Simulation summary

According to r²SCAN+rVV10, amorphous SiZrBaON (27.3 at.% Si, 9.1 at.% Zr, 5 at.% Ba, 19.9 at.% O and 38.7 at.% N) (remark: a learned potential made the glass; this method failed its lab check; its conductivities tend to be low) has a diffuson thermal conductivity (Allen-Feldman) at 300 K of 0.773 W/(m K) and a thermal diffusivity at 300 K of 0.391 mm²/s.
At the r²SCAN+rVV10 level, P63/mmc Ta3AlC2(0001) on I4/mmm NbGa3(001) shows a work of separation (WoS) of 4.58 J/m², a minimum atom–atom distance between film and substrate of 2.63 angstrom and a work function of Ta3AlC2 minus that of NbGa3 of 0.62 eV.
According to r2SCAN, Ca3Ce2UN6 (C2/m) has a Ce 5d electron count per atom (filled states) of 1.6, an EF-referenced center of mass of the occupied Ce 5d partial DOS of -3.23 eV, a Ce 4f electron count per atom (filled states) of 1.0, an EF-referenced center of mass of the occupied Ce 4f partial DOS of -1.26 eV, a U 6d electron count per atom (filled states) of 1.9 and an EF-referenced center of mass of the occupied U 6d partial DOS of -3.58 eV.
At the r2SCAN level, C2LaRh (Amm2) shows a La 5d electron count per atom (filled states) of 1.8, an EF-referenced center of mass of the occupied La 5d partial DOS of -3.51 eV, a La 4f electron count per atom (filled states) of 0.2, an EF-referenced center of mass of the occupied La 4f partial DOS of -2.18 eV, a Rh 4d electron count per atom (filled states) of 8.1 and an EF-referenced center of mass of the occupied Rh 4d partial DOS of -2.62 eV.
At the r2SCAN level, B2Ni2Tb (C2/c) shows an absolute value of the nuclear quadrupole coupling constant of boron of 0.811 MHz and a B NQR frequency ν_NQR (highest line) of 0.427 MHz.
At the HSE06 level, lanthanum dititanate (P21) shows an ε∞ of 4.74, a real part of the refractive index of 2.18, a birefringence δ of 0.085, a sub-bandgap reflectance of 0.137 and an electronic polarizability volume of 18.6 Å³ per formula unit.
According to r²SCAN+rVV10, a film of cubic ScF3(100) on tetragonal BaSrTi2O6(110) [perovskite (100)] has a work of separation (WoS) of 1.54 J/m², a minimum atom–atom distance between film and substrate of 2.21 angstrom and a potential step due to the interface dipole of 4.33 eV.
At the r2SCAN level, full-Heusler Pd2ScSn shows a Sc-projected mean phonon frequency of 199 cm⁻¹, a Pd-projected mean phonon frequency of 84 cm⁻¹ and a Sn-projected mean phonon frequency of 125 cm⁻¹.
According to r²SCAN+rVV10, FeRb2Se2 (Ibam) has a total magnetic moment per atom of 0.00 μB/atom.
According to r²SCAN+rVV10, C8H4O4Zn (P21/c) has an O 2p electron count per atom (filled states) of 4.8 and an occupied O 2p band centre relative to the VBM of -3.26 eV.
According to r2SCAN, B7MnTa3 (Cmcm) has a bulk elastic modulus of 313 GPa.
At the r2SCAN level, In2La3Y (Pmc21) shows a C44 of 10.0 GPa, a C55 of 30.3 GPa and a C66 of 26.6 GPa.